First-principles data

At the PBEsol+DMFT level, Co4Ag3 (space group I4/mmm) shows a largest lasting moment of a d shell in the paramagnet of 1.118 μB, a largest instantaneous moment of a d shell of 1.699 μB and a mass enhancement of the quasiparticles of 3.480.